## Pt3Pd2In [Fddd], at 10 GPa
PBEsol+DMFT results
electronic heat capacity coefficient γ: 8.232 mJ/(mol K²)

## BaCoOS [Cmcm]
r²SCAN results
isochoric heat capacity (50 K): 25.6 J/(mol K)
isochoric heat capacity (100 K): 55.6 J/(mol K)
isochoric heat capacity (200 K): 81.2 J/(mol K)
isochoric heat capacity (298 K): 90.0 J/(mol K)
isochoric heat capacity (600 K): 96.8 J/(mol K)
isochoric heat capacity (1000 K): 98.8 J/(mol K)

## LaO₇TaY₂ [Cmcm]
r²SCAN results
isochoric heat capacity (50 K): 35 J/(mol K)
isochoric heat capacity (100 K): 97 J/(mol K)
isochoric heat capacity (200 K): 179 J/(mol K)
isochoric heat capacity (298 K): 219 J/(mol K)
isochoric heat capacity (600 K): 257 J/(mol K)
isochoric heat capacity (1000 K): 268 J/(mol K)

## Hf₂₅Si₆.₄Al₂.₄O₆₆.₃ glass
r²SCAN+rVV10 results
remark: a learned potential made the glass
vibrational entropy at 300 K: 2.27 k_B per atom
zero-point energy: 75.9 meV/atom

## Ni₃Rh [Pm3̄m]
PBEsol+DMFT results
electronic heat capacity coefficient γ: 30.980 mJ/(mol K²)

## CH₄CsN₃ [Pnma]
r²SCAN+rVV10 results
vibrational entropy (50 K): 24.3 J/(mol K)
vibrational entropy (100 K): 57.6 J/(mol K)
vibrational entropy (200 K): 104.4 J/(mol K)
vibrational entropy (298 K): 141.3 J/(mol K)
vibrational entropy (600 K): 227.7 J/(mol K)
vibrational entropy (1000 K): 311.4 J/(mol K)

## GeLi₂O₄Zn [Pmn2₁]
r²SCAN results
isochoric heat capacity (50 K): 16.0 J/(mol K)
isochoric heat capacity (100 K): 48.0 J/(mol K)
isochoric heat capacity (200 K): 108.0 J/(mol K)
isochoric heat capacity (298 K): 143.2 J/(mol K)
isochoric heat capacity (600 K): 181.6 J/(mol K)
isochoric heat capacity (1000 K): 192.8 J/(mol K)

## TiPSe [Immm]
PBEsol+DMFT results
electronic heat capacity coefficient γ: 1.065 mJ/(mol K²)

## Rh₃SbTe [Pmc2₁]
r²SCAN results
energy above hull: 33 meV/atom
cohesive energy: 4.58 eV/atom
states at Fermi level: 0.51 per eV per atom
unenhanced Sommerfeld coefficient: 5.95 mJ/(mol K²)
density: 9.53 g/cm³
formation energy with spin-orbit coupling: -0.340 eV/atom

## Ag₇F₁₂In [R3̄]
r²SCAN results
energy above hull: 79 meV/atom
cohesive energy: 3.13 eV/atom
states at Fermi level: 0.39 per eV per atom
unenhanced Sommerfeld coefficient: 18.4 mJ/(mol K²)
density: 6.04 g/cm³

## Ce₃InS₈Tl₃ [R3̄m]
r²SCAN+rVV10 results
energy above hull: 72 meV/atom
cohesive energy: 4.60 eV/atom
states at Fermi level: 0.98 per eV per atom
unenhanced Sommerfeld coefficient: 34.8 mJ/(mol K²)
density: 5.48 g/cm³
formation energy with spin-orbit coupling: -1.412 eV/atom

## FeIrKP₂ [I4̄m2]
r²SCAN results
cohesive energy: 4.50 eV/atom
states at Fermi level: 0.05 per eV per atom
unenhanced Sommerfeld coefficient: 0.55 mJ/(mol K²)
density: 5.88 g/cm³
formation energy with spin-orbit coupling: -0.608 eV/atom

## AmB₂O₆Ra₂ [C2/m]
r²SCAN results
energy above hull: 4 meV/atom
cohesive energy: 6.04 eV/atom
states at Fermi level: 0.06 per eV per atom
unenhanced Sommerfeld coefficient: 1.5 mJ/(mol K²)
density: 7.89 g/cm³
formation energy with spin-orbit coupling: -2.875 eV/atom

## Mg3Rh4Ge [I4/mmm]
r²SCAN results
energy above hull: 0.0 meV/atom
cohesive energy: 4.47 eV/atom
states at Fermi level: 0.31 per eV per atom
unenhanced Sommerfeld coefficient: 5.92 mJ/(mol K²)
density: 8.12 g/cm³

## Co2PtNi [Pmma], at 4 GPa
PBEsol+DMFT results
electronic heat capacity coefficient γ: 62.84 mJ/(mol K²)

## Ba₂GePd₄Sn₃ [P4̄m2]
r²SCAN results
energy above hull: 34 meV/atom
cohesive energy: 4.12 eV/atom
states at Fermi level: 0.54 per eV per atom
unenhanced Sommerfeld coefficient: 12.7 mJ/(mol K²)
density: 7.88 g/cm³
formation energy with spin-orbit coupling: -0.706 eV/atom

## Al₄FeZr [Pmma]
r²SCAN results
energy above hull: 131 meV/atom
cohesive energy: 4.45 eV/atom
states at Fermi level: 0.34 per eV per atom
unenhanced Sommerfeld coefficient: 4.86 mJ/(mol K²)
density: 4.46 g/cm³

## InNb₂Ti₂ [C2/m]
r²SCAN results
energy above hull: 66 meV/atom
cohesive energy: 5.02 eV/atom
states at Fermi level: 0.82 per eV per atom
unenhanced Sommerfeld coefficient: 9.65 mJ/(mol K²)
density: 7.12 g/cm³

## Co₂NiV [R3̄m]
PBEsol+DMFT results
electronic heat capacity coefficient γ: 14.692 mJ/(mol K²)

## AgAuSe4 [P2/c]
r²SCAN results
vibrational entropy (50 K): 45.0 J/(mol K)
vibrational entropy (100 K): 106.8 J/(mol K)
vibrational entropy (200 K): 194.4 J/(mol K)
vibrational entropy (298 K): 250.8 J/(mol K)
vibrational entropy (600 K): 352.8 J/(mol K)
vibrational entropy (1000 K): 429.0 J/(mol K)

## Pt₄Sc₃Sn₄ [Immm]
r²SCAN results
energy above hull: 223 meV/atom
cohesive energy: 5.14 eV/atom
states at Fermi level: 0.41 per eV per atom
unenhanced Sommerfeld coefficient: 10.7 mJ/(mol K²)
density: 10.42 g/cm³
formation energy with spin-orbit coupling: -0.771 eV/atom

## FeCo [Fd-3m]
r²SCAN results
energy above hull: 120 meV/atom
cohesive energy: 4.79 eV/atom
states at Fermi level: 0.64 per eV per atom
unenhanced Sommerfeld coefficient: 3.02 mJ/(mol K²)
density: 8.40 g/cm³
measured: FeCo (phase not stated): density = 8.3 g/cm³ (Permendur, nominal 50% Co)

## CsH₂Pd [Cmcm]
r²SCAN results
energy above hull: 0.0 meV/atom
cohesive energy: 2.69 eV/atom
states at Fermi level: 0.13 per eV per atom
unenhanced Sommerfeld coefficient: 1.20 mJ/(mol K²)
density: 4.50 g/cm³

## Eu₂Mo₃O₁₀(SeO₃)₂·H₂O [P2₁/m]
r²SCAN results
energy above hull: 0.0 meV/atom
cohesive energy: 5.00 eV/atom
states at Fermi level: 0.15 per eV per atom
unenhanced Sommerfeld coefficient: 9.1 mJ/(mol K²)
density: 4.84 g/cm³

## Cl₆InK₂Na [P2₁/c]
r²SCAN+rVV10 results
vibrational entropy (50 K): 57 J/(mol K)
vibrational entropy (100 K): 152 J/(mol K)
vibrational entropy (200 K): 293 J/(mol K)
vibrational entropy (298 K): 386 J/(mol K)
vibrational entropy (600 K): 556 J/(mol K)
vibrational entropy (1000 K): 682 J/(mol K)

## VWMo14 [Cmmm]
r²SCAN results
energy above hull: 0.0 meV/atom
cohesive energy: 5.75 eV/atom
states at Fermi level: 0.50 per eV per atom
unenhanced Sommerfeld coefficient: 18.9 mJ/(mol K²)
density: 10.56 g/cm³
formation energy with spin-orbit coupling: -0.030 eV/atom

## As₂K₂NaSn [Ibam]
r²SCAN+rVV10 results
energy above hull: 83 meV/atom
cohesive energy: 2.60 eV/atom
states at Fermi level: 0.26 per eV per atom
unenhanced Sommerfeld coefficient: 3.66 mJ/(mol K²)
density: 3.44 g/cm³
formation energy with spin-orbit coupling: -0.502 eV/atom

## CoFeTaTi [F4̄3m]
PBEsol+DMFT results
electronic heat capacity coefficient γ: 22.304 mJ/(mol K²)

## CuNb₂O₆ [P1̄]
r²SCAN results
isochoric heat capacity (50 K): 23.4 J/(mol K)
isochoric heat capacity (100 K): 68.4 J/(mol K)
isochoric heat capacity (200 K): 133.2 J/(mol K)
isochoric heat capacity (298 K): 168.3 J/(mol K)
isochoric heat capacity (600 K): 206.1 J/(mol K)
isochoric heat capacity (1000 K): 216.9 J/(mol K)

## PdSn₄ with 1/4 of the Pd sublattice occupied by Au
r²SCAN results
volume change on forming from the elements: -2.88 %
heat of formation: -0.207 eV/atom
energy above competing phases: 0.0068 eV/atom

## CrFeP₂ [Pmn2₁]
r²SCAN results
energy above hull: 55 meV/atom
cohesive energy: 4.19 eV/atom
states at Fermi level: 0.33 per eV per atom
unenhanced Sommerfeld coefficient: 3.12 mJ/(mol K²)
density: 5.71 g/cm³

## AsSe₆Zr₂ [C2/m]
r²SCAN+rVV10 results
energy above hull: 108 meV/atom
cohesive energy: 4.47 eV/atom
states at Fermi level: 0.44 per eV per atom
unenhanced Sommerfeld coefficient: 9.27 mJ/(mol K²)
density: 5.31 g/cm³